DFT results

Task: estimate the DFT (r2SCAN) result for TbSnGe (Cmcm).
Answer: reflectivity at 450 nm 47 %, reflectivity at 550 nm 50 %, reflectivity at 633 nm 55 % and reflectivity at 650 nm 55 %

Task: estimate the r²SCAN+U result for columbite cobalt niobate.
Answer: formation energy -2.66 eV/atom

Task: estimate the HSE06 + spin-orbit coupling result for AsCdGeP (Cc, no. 9).
Answer: intrinsic Seebeck coefficient along the direction of highest electrical conductivity at 600 K -470 μV/K, intrinsic Seebeck coefficient along the direction of highest electrical conductivity at 900 K -356 μV/K, 600 K undoped thermopower along the axis of second-highest σ -606 μV/K, 900 K undoped thermopower along the axis of second-highest σ -393 μV/K, intrinsic S at T = 600 K along the principal axis with the smallest σ -647 μV/K and intrinsic S at T = 900 K along the principal axis with the smallest σ -411 μV/K

Task: estimate the r²SCAN + spin-orbit coupling result for negative charge carriers (e⁻) in As2K2Pd (Cmcm, no. 63) (remark: The undoped crystal's own electrons and holes change the coefficient by 10 μV/K or more up to 10¹⁸ per cm³ at 600 K and up to 10¹⁹ at 900 K, and the second set's often at heavier doping and lower temperature too. Those values hang on the gap, and on giving electrons and holes the same relaxation time. r2SCAN usually makes a gap too narrow. HSE06 gives these bands a gap of 1.53 eV).
Answer: S (300 K, doping 1e+18 cm⁻³) -672 μV/K, S (300 K, doping 1e+19 cm⁻³) -474 μV/K, S (300 K, doping 1e+20 cm⁻³) -278 μV/K and S (300 K, doping 1e+21 cm⁻³) -91 μV/K

Q: What does DFT (r2SCAN) give for Ge2V3W3 (R32, no. 155)?
A: The number of electrons in occupied 3d states per V atom is 4.0, the occupied V 3d band centre relative to EF is -2.04 eV, the number of electrons in occupied 5d states per W atom is 5.1, the occupied W 5d band centre relative to EF is -2.82 eV, the number of electrons in occupied 4s states per Ge atom is 1.3 and the occupied Ge 4s band centre relative to EF is -10.23 eV.

Q: What does rVV10 give for P2S3 (diphosphorus trisulfide) (Pnma, no. 62)?
A: The cell volume per atom is 21.1 Å³/atom.

Task: estimate the DFT (r2SCAN) result for BGaMgO4 (Pnma, no. 62).
Answer: maximum polar-mode LO frequency ωLO 1499 1/cm

Task: estimate the DFT (r2SCAN) result for In substituting for Pt (In_Pt) in L10 iron platinum (P4/mmm, no. 123) (sublattice concentration 1/16).
Answer: electronic density of states near the Fermi level (within about 0.4 eV) 0.584 states/eV per atom, spin polarisation near the Fermi level -56.40 % and maximum local spin moment 3.272 μB

Q: What does DFT (r2SCAN) give for BaO6Sr5(10-1) surface (C2/m, no. 12) (BaO6Sr5 termination above BaO6Sr5)?
A: The filled surface-state position with respect to the VB maximum is 0.16 eV, the unoccupied surface-state position below the conduction band edge is 0.37 eV and the isotropic surface stress f (tensile positive) is 1.7 N/m.

Q: What does DFT (r2SCAN) give for BaCuErS3 (Cmcm, no. 63) (T/K = 600)?
A: The ω at 50% κph accumulation is 56 1/cm and the ω at 90% κph accumulation is 111 1/cm.

Q: What does PET-OMat-S (machine-learned potential) give for Cr3Hf4 (I4/mmm, no. 139)?
A: The cell volume per atom is 17.5 Å³/atom.

Q: What does DFT (r2SCAN) give for BaGeO3 (barium germanate) (P212121, no. 19)?
A: The vibrational free energy F_vib at T = 50 K is 61 meV/atom, the vibrational free energy F_vib at T = 100 K is 58 meV/atom, the vibrational free energy F_vib at T = 200 K is 44 meV/atom, the vibrational free energy F_vib at T = 298 K is 22 meV/atom, the vibrational free energy F_vib at T = 600 K is -82 meV/atom and the vibrational free energy F_vib at T = 1000 K is -275 meV/atom.